Simulation summary

Compound, Symmetry, System, Method, Lattice thermal conductivity along the a axis [W m⁻¹ K⁻¹], b-axis lattice thermal conductivity [W m⁻¹ K⁻¹], "κL,c [W m⁻¹ K⁻¹]"
Ga₂Mg₂S₂Se₃, P3̄m1, for T = 300 K, r2SCAN+rVV10, 12, 12, 1.2
Cl₉Na₂O₂Pr₄, P2₁/m, for T = 300 K, r2SCAN meta-GGA, 0.53, 0.93, 0.48